Simulation summary

According to MACE-MPA-0 (machine-learned potential), copper(I) phosphide [Pm-3m] has a volume of the conventional unit cell of 83.27 Å³, a number of formula units Z of 1 and a volume per atom of 20.82 Å³.
At the r²SCAN+SOC level, Ta2HfC2Si [I4mm] shows a volume of the conventional unit cell (Z = 2) of 173.6 Å³.
At the GGA-PBEsol level, Sr2AuAs [R3m] shows a volume of the conventional unit cell (hexagonal axes, 12 atoms) of 380.1 Å³ and a volume per atom of 31.68 Å³.
According to r²SCAN, AuCuZn4 [C2/m] has a volume of the conventional unit cell of 168.3 Å³ and a number of atoms in the cell of 12.
According to PET-MAD-S 1.6+D3(BJ) (machine-learned potential), ScInS3 [P21/m] has a volume of the conventional unit cell of 223.1 Å³ and a number of formula units Z of 2.
At the r²SCAN level, LuNi2B2C [I4/mmm] shows a volume of the conventional unit cell of 125.2 Å³, a number of formula units Z of 2 and a volume per atom of 10.43 Å³.
At the PET-OMat-S (machine-learned potential) level, NiCo2Se4 [Fd-3m] shows a volume of the conventional unit cell of 965.3 Å³ and a number of atoms in the cell of 56.
According to GGA-PBE, Cr3Si-type Mo3Al has a volume of the conventional unit cell (Z = 2) of 122.5 Å³.
At the GGA-PBEsol level, ordered Fe4CoSn0.5Si0.5 [I4/mmm] shows a volume of the conventional unit cell (24 atoms) of 275.9 Å³.
According to GFN1-xTB (tight binding), SiSn [P3m1] has a volume of the conventional unit cell of 274.8 Å³ and a number of atoms in the cell of 10.
At the GGA-PBEsol level, AgCd2AlSe4 [I-42m] shows a volume of the conventional unit cell of 416.6 Å³ and a number of formula units Z of 2.
According to PET-OMat-S (machine-learned potential), U3Fe2PtGa3 [P-6] has a volume of the conventional unit cell of 156.9 Å³, a number of atoms in the cell of 9 and a volume per atom of 17.43 Å³.
According to r²SCAN, Sr2PdO3 [Immm] has a volume of the conventional unit cell of 180.8 Å³ and a number of formula units Z of 2.
At the r²SCAN level, Ca2Pt2Zn [Immm] shows a volume of the conventional unit cell (10 atoms) of 208.6 Å³.
According to GGA-PBEsol, half-Heusler YNiBi [F-43m] has a volume of the conventional unit cell (12 atoms) of 260.9 Å³.
According to r²SCAN+U, Ba2Cu3RhF12 [R-3m] has a volume of the conventional unit cell (hexagonal axes) of 785.2 Å³ and a number of atoms in the cell of 54.
According to r²SCAN+rVV10, Pr3OsI3 [P21/m] has a volume of the conventional unit cell of 497.0 Å³ and a number of atoms in the cell of 14.
At the r²SCAN+U level, Na2YPuO4 [P2/m] shows a volume of the conventional unit cell (8 atoms) of 115.6 Å³ and a volume per atom of 14.45 Å³.
According to GGA-PBEsol, Cd3In2GaSb3S3 [Cm] has a volume of the conventional unit cell of 687.7 Å³, a number of formula units Z of 2 and a volume per atom of 28.66 Å³.
At the Stillinger-Weber (force field) level, Cd2Zn4S2TeSe3 [Cm] shows a volume of the conventional unit cell (24 atoms) of 587.0 Å³.
According to GGA-PBE, iron diarsenide [Pnnm] has a volume of the conventional unit cell of 91.68 Å³ and a number of atoms in the cell of 6.
At the r²SCAN level, PdGeTeO6 [P312] shows a volume of the conventional unit cell of 102.9 Å³ and a number of atoms in the cell of 9.
According to r²SCAN, Si2Te5 [C2/m] has a volume of the conventional unit cell of 463.7 Å³, a number of formula units Z of 2 and a volume per atom of 33.12 Å³.
According to HISS, Hf5ZrGa2O2 [Amm2] has a volume of the conventional unit cell of 325.9 Å³, a number of atoms in the cell of 20 and a volume per atom of 16.30 Å³.
At the PET-OMat-S (machine-learned potential) level, YRh2Zn4 [P42/mnm] shows a volume of the conventional unit cell of 235.2 Å³ and a number of atoms in the cell of 14.
At the PET-OMat-S+D3(BJ) (machine-learned potential) level, delta-gallium selenide shows a volume of the conventional unit cell (16 atoms) of 392.6 Å³.
According to GGA-PBEsol, Tl3GeF7 [P4/mbm] has a volume of the conventional unit cell (22 atoms) of 373.0 Å³.
According to rMS-RPBEl, Cs2PoBr6 [Fm-3m] has a volume of the conventional unit cell of 1745 Å³, a number of formula units Z of 4 and a volume per atom of 48.48 Å³.
According to MACE-MPA-0 (machine-learned potential), ordered In0.5Ga0.5AlO3 [Cm] has a volume of the conventional unit cell of 223.4 Å³ and a number of atoms in the cell of 20.
According to r²SCAN, MnCo6Si [Amm2] has a volume of the conventional unit cell of 178.1 Å³ and a number of formula units Z of 2.
According to DFT-LDA, AlGaO3 [Cm] has a volume of the conventional unit cell of 195.3 Å³ and a number of atoms in the cell of 20.
According to GGA-PBEsol, CsMg4P3 [P4/mmm] has a volume of the conventional unit cell of 196.7 Å³ and a number of formula units Z of 1.